Computed values

MnZr5Sb3 (space group P-62m)
functional: r2SCAN meta-GGA
E_form: -0.66 eV atom⁻¹

Zr5Mg4 (space group I4/mmm)
functional: r2SCAN meta-GGA
E_form: 0.05 eV atom⁻¹